lautite (CuAsS) | r2SCAN+D4 | density of states within about 0.4 eV of the Fermi energy: 0.071 states/eV per atom